NaCuTiS₃ (space group Pnma, #62), Mn substitutional on Cu (Mn_{Cu}) by r²SCAN with HSE06 band edges (remark: further charges may be stable) => ε(+/0) − Ev 0.73 eV, Ec − ε(+/0) 0.23 eV
Ca2ThN2 (space group R-3m) by r²SCAN+rVV10, from the optical spectrum => ωp,intra 2.86 eV
TaAs₂ (tantalum diarsenide) (space group C2/m, #12) by GGA-PBEsol => volume 17.7 Å³ per atom
NiPS (space group P2₁/c, #14) by HISS => DOS near EF (about ±0.4 eV) 0.425 states/eV per atom
shcherbinaite (vanadium pentoxide), at 600 kelvin by r²SCAN+rVV10 => 100 × F_cubic/F_harmonic at classical thermal displacements 21, percent of heat-carrying phonon scattering due to four-phonon processes 22, percent of lattice heat conduction due to interband phonon tunneling 17
Ge(SO₄)₂ (germanium(IV) sulfate) (space group C2/c, #15) by r²SCAN+rVV10 => conduction-band effective mass 0.97 m₀
MoN (space group P3m1) by GAM => DOS near EF (about ±0.4 eV) 0.592 states/eV per atom
TiTa₂C₃ (space group Immm, #71), (103)-oriented surface by r²SCAN => E_vac − EF 3.55 eV
CmFe2AsN (space group Cmcm) by r²SCAN => main component Vzz of the EFG tensor at Fe -2.14 ×10²¹ V/m², electric field gradient asymmetry η at the iron nucleus 0.63, main component Vzz of the EFG tensor at As 1.09 ×10²¹ V/m², electric field gradient asymmetry η at the arsenic nucleus 0.91, absolute value of eQV_zz/h at the arsenic nucleus 8.23 MHz, As NQR frequency ν_NQR (highest line) 4.65 MHz
Mo₃Te₂Se₂S₂ (space group P3m1, #156) by r²SCAN+SOC (remark: The undoped crystal's own electrons and holes change the coefficient by 10 μV/K or more up to 10²⁰ per cm³ at 300 K, up to 10²¹ at 600 K and up to 10²¹ at 900 K, and the second set's often at heavier doping and lower temperature too. Those values hang on the overlap, and on giving electrons and holes the same relaxation time. r2SCAN can close a real gap. HSE06 gives these bands no gap) => ni(300 K) 9.2e+19 cm^-3, ni(600 K) 1.5e+20 cm^-3, ni(900 K) 2.2e+20 cm^-3
AgBi₂VO₆ (space group R3, #146) by r²SCAN => computed aV (lowest direct gap) 1.62 eV, incompressibility K 46.0 GPa
MoRuHg (space group I4mm, #107), in the MoRuAu lattice by GGA-PBEsol => DOS near EF (about ±0.2 eV) 0.626 states/eV per atom, mean carrier speed at the Fermi energy 3.238 10⁵ m/s
MnCoPd2Ni8 (space group P-1), +2.4% biaxial strain in the (001) plane, other dimensions held by HSE => computed band gap 0.00 eV
ErAgSn (space group P6₃mc, #186) by r²SCAN+SOC (remark: The undoped crystal's own electrons and holes change the coefficient by 10 μV/K or more up to 10²⁰ per cm³ at 300 K, up to 10²⁰ at 600 K and up to 10²¹ at 900 K, and the second set's often at heavier doping and lower temperature too. Those values, of which some even have their sign reversed, hang on the overlap, and on giving electrons and holes the same relaxation time. r2SCAN can close a real gap. In the DFT code and without spin-orbit coupling, HSE06 gives these bands no gap) => intrinsic S at room temperature -14 μV/K, intrinsic S at 600 K -25 μV/K, intrinsic S at 900 K -31 μV/K
Mg₂Y₃Li (space group P4/mmm, #123) by rMS-RPBEl => volume 27.8 Å³ per atom
MnCr₂WO₈ (space group Cmmm, #65) by r²SCAN+U => hull distance 41 meV/atom, calculated density 6.44 g/cm3
delta′-dititanium nitride by r²SCAN => EPC constant λ 0.34, relative contribution of the three lowest phonon branches to λ 41 %, superconducting Tc 0.00 K, superconducting critical temperature Tc (anisotropic calculation) 0.13 K, phonon-enhanced Sommerfeld coefficient 3.9 mJ/(K² mol of formula units), density of states at the Fermi level for both spins 0.41 per eV per atom
amorphous In₀.₄O₀.₆, B substitutional on In (B_{In}), site-averaged by r²SCAN (remark: the same calculation in HSE06 failed its lab check; a learned potential made the glass) => ε(+/0) − Ev 0.24 eV
MgPt₆Ge (space group P4/mmm, #123) by r²SCAN => mean Mg Bader volume 4.9 Å3, mean Pt Bader volume 17.4 Å3, mean Ge Bader volume 11.9 Å3
Ni4Cu (space group I4/m) by r²SCAN (remark: metallic, and in good metals electrons carry most of the heat) => Pugh ratio (K/G) 2.21, longitudinal sound velocity 5.99 km s⁻¹, transverse elastic wave velocity vt 3.18 km s⁻¹, Debye-averaged speed of sound 3.55 km s⁻¹, TD 480 K, minimum lattice thermal conductivity 1.4 W/(m·K)
Ag₃ZrF₇ (space group Cm, #8), hole transport by HSE06+SOC (remark: The holes are so heavy that they may hop rather than move in bands, which the calculation assumes) => largest ratio of power factor to scattering time at room temperature 8.2 ×10¹⁰ W/(m K² s), largest ratio of power factor to scattering time at 600 K 7.1 ×10¹⁰ W/(m K² s), largest ratio of power factor to scattering time at 900 K 6.1 ×10¹⁰ W/(m K² s)
HgCd₄O₅ (space group I4/m, #87), (110)-oriented surface, terminated by half a layer of HgO, with CdO beneath by r²SCAN => outward relaxation of surface O atoms relative to the slab center -0.09 angstrom, outward relaxation of surface Hg atoms relative to the slab center 0.02 angstrom
Zr(101̄0) contact to 1L-MoS₂ by r²SCAN+rVV10 with HSE06 band edges (remark: the sheet didn't stay whole; this method failed a lab check: a barrier's change between two contacts, against spectra) => Schottky barrier Φn 0.847 eV, Schottky barrier Φp 1.23 eV
Sr₂Au₃As (space group Fmmm, #69) by r²SCAN => ε1 at 633 nm -0.23, imaginary part of the relative permittivity at 633 nm 15